Computed values

1. CNSiTi4 (Cmc21): PET-OMAD-S (machine-learned potential) volume of the unit cell 338.8 Å³, number of formula units Z 4
2. C5Hf4Zr (C2/m): PET-MAD-S 1.6 (machine-learned potential) unit cell volume 252.6 Å³, number of formula units Z 2
3. CoF4LiNa (P4122): PBE+U cell volume V (28 atoms) 352.2 Å³, volume per atom 12.58 Å³
4. Ga2In3P4Sb (Cm): DFT-PBEsol unit cell volume 495.5 Å³, number of formula units Z 2